Calculated properties

With GGA-PBE, we obtain for Zr₂Ir₂SnSe [No. 122] a unit-cell volume of 498.7 Å³ and a number of formula units Z of 4.
Calculations on TlCdPuBr₆ [No. 163] with r2SCAN+U yield a unit-cell volume of 667.4 Å³ and a number of atoms in the cell of 18.
Calculations on PbB₄O₇ [No. 31] with PBE0 yield a unit-cell volume (Z = 2) of 205.4 Å³.
Calculations on La₂Tm₃Ru₂ [No. 2] with r²SCAN yield a unit-cell volume (Z = 2) of 371.1 Å³ and a volume per atom of 26.51 Å³.
With SevenNet-l3i5 (machine-learned potential), we obtain for 2H-SiC [P63mc] a unit-cell volume (Z = 2) of 42.00 Å³.
With vdW-DF-cx, we obtain for MgAl₂H₈ [No. 3] a unit-cell volume of 102.0 Å³ and a number of formula units Z of 1.
With r2SCANh, we obtain for K₂Mg₃Pb₂ [No. 72] a unit-cell volume (28 atoms) of 843.9 Å³.
With MACE-MPA-0 (machine-learned potential), we obtain for Ga₅P₂As₂Sb [No. 8] a unit-cell volume of 470.3 Å³ and a number of formula units Z of 2.